## CuIr₃Si₄Ti₂ (P4̄m2)
PET-OMat-S (machine-learned potential) results
polycrystalline shear modulus in the Voigt-Reuss-Hill approximation: 38.52 GPa
VRH-averaged elastic modulus E: 107.8 GPa
C11: 187.7 GPa
C12: 160.9 GPa
C13: 152.0 GPa
C33: 335.8 GPa

## Sb₃SiV₂ (P4̄m2)
SevenNet-l3i5 (machine-learned potential) results
polycrystalline shear modulus in the Voigt-Reuss-Hill approximation: 45.70 GPa
VRH-averaged elastic modulus E: 121.5 GPa
C11: 151.6 GPa
C12: 124.4 GPa
C13: 66.51 GPa
C33: 253.0 GPa

## AgHg₂InS₄ (Cm)
PET-MAD-S 1.6 (machine-learned potential) results
polycrystalline shear modulus in the Voigt-Reuss-Hill approximation: 12.16 GPa
VRH-averaged elastic modulus E: 33.81 GPa
ν_VRH: 0.390
polycrystalline longitudinal elastic wave velocity v_l: 3.315 km/s
aggregate shear-wave velocity V_S: 1.408 km/s
Θ_D (elastic): 161.1 K

## Na2YAgI6 (R3)
r²SCAN results
polycrystalline shear modulus in the Voigt-Reuss-Hill approximation: 5.06 GPa
VRH-averaged elastic modulus E: 13.36 GPa
C11: 23.66 GPa
C12: 11.76 GPa
C13: 8.17 GPa
C33: 14.16 GPa

## CoFePt₂ (Pmm2)
EAM (force field) results
polycrystalline shear modulus in the Voigt-Reuss-Hill approximation: 61.90 GPa
VRH-averaged elastic modulus E: 169.8 GPa
maximum zone-centre vibrational frequency of the computational cell: 247.9 cm⁻¹
ν_VRH: 0.372
polycrystalline longitudinal elastic wave velocity v_l: 4.319 km/s
aggregate shear-wave velocity V_S: 1.950 km/s

## As₂CdO₆Pb (R3)
SevenNet-l3i5 (machine-learned potential) results
polycrystalline shear modulus in the Voigt-Reuss-Hill approximation: 6.75 GPa
VRH-averaged elastic modulus E: 18.55 GPa
C11: 62.68 GPa
C12: 33.75 GPa
C13: 4.65 GPa
C33: 33.35 GPa

## C₃MoNTi₃ (R3m)
PET-OMat-S (machine-learned potential) results
polycrystalline shear modulus in the Voigt-Reuss-Hill approximation: 175.6 GPa
VRH-averaged elastic modulus E: 432.7 GPa
C11: 499.1 GPa
C12: 146.2 GPa
C13: 164.4 GPa
C33: 477.4 GPa

## As₄SbY₅ (Immm)
SevenNet-0 (machine-learned potential) results
polycrystalline shear modulus in the Voigt-Reuss-Hill approximation: 31.03 GPa
VRH-averaged elastic modulus E: 81.05 GPa
ν_VRH: 0.306
polycrystalline longitudinal elastic wave velocity v_l: 4.475 km/s
aggregate shear-wave velocity V_S: 2.367 km/s
Θ_D (elastic): 266.0 K

## Al₇NiPt₄Rh₂ (C2/m)
PET-OMat-S (machine-learned potential) results
polycrystalline shear modulus in the Voigt-Reuss-Hill approximation: 40.96 GPa
VRH-averaged elastic modulus E: 113.6 GPa
ν_VRH: 0.386
polycrystalline longitudinal elastic wave velocity v_l: 4.617 km/s
aggregate shear-wave velocity V_S: 1.987 km/s
Θ_D (elastic): 276.6 K

## Ge4S7O (P1)
SevenNet-0 (machine-learned potential) results
polycrystalline shear modulus in the Voigt-Reuss-Hill approximation: 12.12 GPa
VRH-averaged elastic modulus E: 28.63 GPa
maximum zone-centre vibrational frequency of the computational cell: 703.2 cm⁻¹
ΔH_mix relative to GeO₂ (P41212) and GeS₂ (P41212): 23.31 meV per atom
ν_VRH: 0.181
polycrystalline longitudinal elastic wave velocity v_l: 3.187 km/s

## As₄CoFe₄ (I4/m)
MACE-MPA-0 (machine-learned potential) results
polycrystalline shear modulus in the Voigt-Reuss-Hill approximation: 41.85 GPa
VRH-averaged elastic modulus E: 105.5 GPa
C11: 94.46 GPa
C12: 53.06 GPa
C13: 60.77 GPa
C33: 135.3 GPa

## BaCu₃Mg₂ (P4/mmm)
PET-OMat-S (machine-learned potential) results
polycrystalline shear modulus in the Voigt-Reuss-Hill approximation: 18.35 GPa
VRH-averaged elastic modulus E: 48.46 GPa
C11: 52.42 GPa
C12: 40.75 GPa
C13: 31.34 GPa
C33: 102.7 GPa

## BiIn₂Sb₃Te₂ (P1)
PET-OMat-S (machine-learned potential) results
polycrystalline shear modulus in the Voigt-Reuss-Hill approximation: 13.59 GPa
VRH-averaged elastic modulus E: 33.37 GPa
maximum zone-centre vibrational frequency of the computational cell: 150.2 cm⁻¹
ΔH_mix relative to InSb₂Te (P1̄) and InBi₂Te (P1̄): -2.489 meV per atom
ν_VRH: 0.227
polycrystalline longitudinal elastic wave velocity v_l: 2.384 km/s